First-principles data

Calculations on Ra2YV3O8 in Cmmm with r2SCAN+U shifted to the HSE06 gap yield a computed onset above band gap of 0.09 eV, an onset of direct absorption at 10 per μm of 2.45 eV, a direct absorption at 589 nm of 1.9 per μm and an efficiency of an ideal solar cell 0.5 μm thick by direct absorption of 27.6 %.

Calculations on Eu2ZnNiO6 in P2_1/c with r2SCAN+U shifted to the HSE06 gap yield a computed onset above band gap of 0.37 eV, an onset of direct absorption at 10 per μm of 2.93 eV, a direct absorption at 589 nm of 0.00 per μm and an efficiency of an ideal solar cell 0.5 μm thick by direct absorption of 6.4 %.

With r2SCAN+rVV10 shifted to the HSE06 gap, we obtain for K3IrCl7 in Cm a computed onset above band gap of 0.09 eV, an onset of direct absorption at 10 per μm of 1.41 eV, a direct absorption at 589 nm of 0.40 per μm and an efficiency of an ideal solar cell 0.5 μm thick by direct absorption of 28.4 %.

With r2SCAN shifted to the HSE06 gap with spin–orbit coupling, we obtain for Bi2Se3 in R-3c a computed onset above band gap of 0.29 eV, an onset of direct absorption at 10 per μm of 1.35 eV, a direct absorption at 589 nm of 69 per μm and an efficiency of an ideal solar cell 0.5 μm thick by direct absorption of 13.8 %.